Compound & Symmetry & Functional & Result \\
\hline
LiMgPd2Al2 & P-3m1 & DFT-r2SCAN & energy above hull (E$_{hull}$) 0.0 meV per atom; atomisation energy per atom 3.82 eV atom⁻¹; N(E$_F$) 0.24 per eV per atom; bare Sommerfeld coefficient 3.42 mJ/(mol K²); ρ$_{calc}$ 5.64 g cm⁻³ \\
Ti$_4$NiRh$_3$ & #123 & DFT-r2SCAN & energy above hull (E$_{hull}$) 43 meV per atom; atomisation energy per atom 5.64 eV atom⁻¹; N(E$_F$) 1.17 per eV per atom; bare Sommerfeld coefficient 22.00 mJ/(mol K²); ρ$_{calc}$ 8.07 g cm⁻³ \\
Sc7Mg2 & P-31m & DFT-r2SCAN & energy above hull (E$_{hull}$) 66 meV per atom; atomisation energy per atom 3.47 eV atom⁻¹; N(E$_F$) 0.89 per eV per atom; bare Sommerfeld coefficient 18.90 mJ/(mol K²); ρ$_{calc}$ 2.72 g cm⁻³ \\
SrAuZn2In & I4mm & DFT-r2SCAN & energy above hull (E$_{hull}$) 68 meV per atom; atomisation energy per atom 2.55 eV atom⁻¹; N(E$_F$) 0.48 per eV per atom; bare Sommerfeld coefficient 5.70 mJ/(mol K²); ρ$_{calc}$ 7.74 g cm⁻³; heat of formation with spin-orbit effects included -0.444 eV atom⁻¹ \\